{"formula": "Sr2TiO3F2", "sg": "P4/nmm", "case": "O vacancy, site 4f at 0.75 0.25 0.29, in the growth that favours it most", "xc": "r²SCAN with HSE06 band edges", "remark": "further charges may be stable", "energy of formation for net charge +2 with the electron chemical potential at the VBM [eV]": -4.93, "energy of formation for net charge +1 with the electron chemical potential at the VBM [eV]": -2.45, "energy of formation for net charge 0 with the electron chemical potential at the VBM [eV]": 0.76}
{"formula": "La2Ir4SnSi3", "sg": "P-4m2, #115", "xc": "r²SCAN", "reflectivity (450 nm) [%]": 43, "reflectivity (550 nm) [%]": 48, "reflectivity (633 nm) [%]": 49, "reflectivity (650 nm) [%]": 51}
{"formula": "CsMgNiCl6", "sg": "C2", "xc": "r²SCAN+U+rVV10 shifted to the HSE06 gap", "real part of the refractive index for E ∥ b at 589 nm": 1.02, "real part of the refractive index at 589 nm with the electric field 37° off the a axis": 1.16, "refractive index at 589 nm at 34° to the c axis": 1.66}
{"formula": "KMgAsO4", "sg": "I-4", "xc": "SevenNet-0 (machine-learned potential)", "C44 [GPa]": 12.77, "Poisson's ratio (Voigt–Reuss–Hill average)": 0.332, "longitudinal acoustic velocity (polycrystalline average) [km s⁻¹]": 4.709, "S-wave velocity of the polycrystalline material [km s⁻¹]": 2.364, "Θ_D (elastic) [K]": 299.4}
{"formula": "ZnTiMoO6", "sg": "R3, #146", "xc": "r²SCANh", "V/N [Å³ per atom]": 11.3}
{"formula": "YScInGa", "sg": "P4mm, #99", "xc": "r²SCAN", "CIE 1976 lightness": 81, "a* value": 0.00, "b*": -1, "CIELAB chroma C*": 1}
{"formula": "Ag2HgSnTeS3", "sg": "Cm, #8", "case": "electrons in the conduction band", "xc": "r²SCAN + SOC", "remark": "The undoped crystal's own electrons and holes change the coefficient by 10 μV/K or more up to 10¹⁸ per cm³ at 300 K, up to 10¹⁹ at 600 K and up to 10¹⁹ at 900 K, and the second set's often at heavier doping and lower temperature too. Those values hang on the gap, and on giving electrons and holes the same relaxation time. r2SCAN usually makes a gap too narrow. HSE06 gives these bands a gap of 0.66 eV", "Seebeck coefficient at 600 K and a carrier concentration of 1e+18 cm⁻³ [μV/K]": -83, "Seebeck coefficient at 600 K and a carrier concentration of 1e+19 cm⁻³ [μV/K]": -107, "Seebeck coefficient at 600 K and a carrier concentration of 1e+20 cm⁻³ [μV/K]": -53}
{"formula": "Ta4GaAlC2", "sg": "P-6m2, #187", "xc": "r²SCAN", "rigidity modulus [GPa]": 126, "E [GPa]": 315, "Poisson's ratio": 0.25, "density [g/cm³]": 12.3, "bulk modulus of elasticity [GPa]": 210, "elastic anisotropy (universal index)": 0.20}
{"formula": "Ba8Si", "sg": "I4/mmm, #139", "xc": "r²SCAN", "worst-axis resistivity scaling figure of merit ρ_0 × λ [×10⁻¹⁶ Ω m²]": 48.7}
{"formula": "HfZrNi4In2", "sg": "P-6m2", "xc": "r²SCAN", "volume-normalised absorption cross-section of a small spherical particle in water over 400–700 nm [μm²/μm³]": 12, "volume-normalised absorption cross-section of a small spherical particle in water over 700–1350 nm [μm²/μm³]": 7.8}
{"formula": "BaIn2Sn3", "sg": "C2/m", "xc": "r²SCAN", "barium 5p occupation number per atom": 6.0, "DOS-weighted average of E − E_F over occupied Ba 5p states [eV]": -14.34, "indium 5s occupation number per atom": 1.4, "DOS-weighted average of E − E_F over occupied In 5s states [eV]": -5.15, "indium 5p occupation number per atom": 2.0, "DOS-weighted average of E − E_F over occupied In 5p states [eV]": -3.29}
{"formula": "Li6MnS4", "sg": "P4_2/nmc, #137", "xc": "r²SCAN", "maximum spin moment within an atomic sphere [Bohr magnetons]": 4.20}